First-principles data

| compound | space group | functional | result |
|---|---|---|---|
| KZnP | P213 | HSEsol | volume of the conventional unit cell 282.0 Å³; number of formula units Z 4 |
| HfPd2P2 | P-3m1 | HSEsol | volume of the conventional unit cell (5 atoms) 79.34 Å³; volume per atom 15.87 Å³ |
| CdPbS2 | P-4m2 | r2SCAN | unit cell volume (Z = 1) 121.1 Å³; volume per atom 30.27 Å³ |
| Ba3Hg10In | Immm | r2SCAN | unit cell volume (Z = 2) 804.7 Å³ |
| TiVGaC | P-3m1 | r2SCAN | unit cell volume 101.4 Å³; number of formula units Z 2 |
| Mg2PCl | R3m | PBE+D3(BJ) | volume of the unit cell (hexagonal axes, Z = 3) 299.5 Å³; volume per atom 24.96 Å³ |
| In4AlP4As | Imm2 | PBEsol | unit-cell volume (20 atoms) 496.7 Å³ |
| CoFe | Cmme | EAM (force field) | conventional cell volume (8 atoms) 90.96 Å³ |
| Cs4Hg2Pb9 | I4mm | r2SCAN | unit-cell volume 1324 Å³; number of formula units Z 2 |
| monoclinic Li2SnO3 | C2/c | r2SCAN | unit-cell volume 476.6 Å³; number of atoms in the cell 48 |
| CaMgZn2Se4 | Imm2 | MACE-MPA-0 (machine-learned potential) | unit-cell volume (Z = 4) 920.0 Å³ |
| Zr2Ta2Rh | I4/mmm | r2SCAN | unit cell volume 186.9 Å³; number of formula units Z 2 |